DFT results

Calculations on BeSi7B55As7 (P1) with MPB, on r2SCAN+rVV10 with the gap of HSE06 (remark: the shortest wavelength that was tried) yield a shortest wavelength at which a waveguide's dispersion is anomalous of 626 nm.